Simulation summary

With r²SCAN, harmonic, we obtain for ZnIr$_{2}$Ti$_{3}$O (space group Fd$\bar{3}$m) (element: Zn) a ratio of the lowest phonon gap's upper edge to its lower (1 if there is no gap) by r2SCAN of 1.08, a zero-point energy by r2SCAN of 39.9 meV per atom, a vibrational entropy at 298 K by r2SCAN of 198.1 J/(mol K), a mean frequency of Zn's vibrations by r2SCAN of 214 cm⁻¹, a mean force constant of Zn by r2SCAN of 197 N/m and a root-mean-square displacement of Zn along one axis at 0 K by r2SCAN of 0.0382 Å. With r²SCAN, harmonic, we obtain for Ga$_{2}$MgSc (space group P4/mmm) a ratio of the lowest phonon gap's upper edge to its lower (1 if there is no gap) by r2SCAN of 1, a zero-point energy by r2SCAN of 29.7 meV per atom, a vibrational entropy at 298 K by r2SCAN of 140.0 J/(mol K) and a harmonic heat capacity per volume at 298 K by r2SCAN of 2.126 MJ/(m³·K). With r²SCAN+rVV10, harmonic, we obtain for CuMgCdInSe4 (space group I-4) a ratio of the lowest phonon gap's upper edge to its lower (1 if there is no gap) by r2SCAN of 1.03, a zero-point energy by r2SCAN of 27.5 meV per atom and a vibrational entropy at 298 K by r2SCAN of 308.8 J/(mol K). With r²SCAN+rVV10, harmonic, we obtain for CoY (space group R$\bar{3}$m) a ratio of the lowest phonon gap's upper edge to its lower (1 if there is no gap) by r2SCAN of 1, a zero-point energy by r2SCAN of 28.9 meV per atom and a vibrational entropy at 298 K by r2SCAN of 71.4 J/(mol K).